Simulation summary

DFT (LDA) predicts that SrSi6 (Cmcm) has a unit-cell volume of 519.5 Å³, a number of formula units Z of 4 and a volume per atom of 18.55 Å³.
DFT (r2SCAN) predicts that lanthanum disilicide (P42/mmc) has a unit-cell volume of 261.7 Å³ and a number of atoms in the cell of 12.
DFT (PBE) predicts that Hg5S3SeTe (R3m) has a unit-cell volume (hexagonal axes) of 889.6 Å³, a number of formula units Z of 3 and a volume per atom of 29.65 Å³.
PW91 gives ZnCdMg2O4 (P4/mmm) a unit-cell volume of 88.83 Å³, a number of atoms in the cell of 8 and a volume per atom of 11.10 Å³.